crystal; space group; method; result
Zr₂SiAsSe₂; P-4m2; r²SCAN+rVV10; "E_F-referenced center of mass of the occupied As 4p partial DOS -4.85 eV; number of 4p electrons per selenium atom in filled states 4.5; E_F-referenced center of mass of the occupied Se 4p partial DOS -4.40 eV"
Y₆GaAs₂Se₃; C2/m; r2SCAN; "E_F-referenced center of mass of the occupied As 4s partial DOS -11.30 eV; number of 4p electrons per arsenic atom in filled states 4.0; E_F-referenced center of mass of the occupied As 4p partial DOS -3.16 eV; number of 4p electrons per selenium atom in filled states 4.7; E_F-referenced center of mass of the occupied Se 4p partial DOS -4.65 eV"
Ba₂GaBiAs; P2₁/m; r²SCAN+rVV10; E_F-referenced center of mass of the occupied As 4p partial DOS -2.11 eV
C₁₄H₁₆AuS₆; P-1; r²SCAN+rVV10; E_F-referenced center of mass of the occupied S 3p partial DOS -4.10 eV
ThBi2; P4/nmm; r²SCAN+rVV10; E_F-referenced center of mass of the occupied Bi 6p partial DOS -2.29 eV